Simulation summary

r2SCAN+rVV10 run on Si₂HI (space group No. 4) finished: electron effective mass parallel to the layers = 0.22 m_0, density of states effective mass for electrons = 1.0 m_0, N_c at 300 K = 2.5e+19 per cm³, energy separation to the next conduction band = 0.36 eV, effective mass of holes = 0.58 m_0, in-plane hole mass = 0.43 m_0